Calculated properties

Crystal	Symmetry	Case	Functional	Remark	Result
monoclinic MnCuS2	Cm	-	r²SCAN	-	energy above the hull (EAH) 92 meV atom⁻¹; cohesive energy Ec 3.87 eV atom⁻¹; N(EF) 0.31 per eV per atom; Sommerfeld constant without mass enhancement 2.96 mJ/(mol K²); ρ 4.00 g/cm^3
a-Se0.37As0.35Ge0.23Ag0.05	-	-	r2SCAN+rVV10	a learned potential made the glass	vibrational entropy S_vib at room temperature 4.81 k_B per atom; E_ZPE 26.9 meV atom⁻¹
orthorhombic FeTiSi	Pnma	(010) surface plane, 3.9 Å thin film	PBEsol+DMFT	-	Sommerfeld parameter γ 12.702 mJ/(mol K²)
tetragonal SnAl2AuBa	I4mm	-	r²SCAN	-	energy above the hull (EAH) 34 meV atom⁻¹; cohesive energy Ec 3.77 eV atom⁻¹; N(EF) 0.32 per eV per atom; Sommerfeld constant without mass enhancement 3.75 mJ/(mol K²); ρ 6.87 g/cm^3; formation energy per atom including spin-orbit coupling -0.611 eV atom⁻¹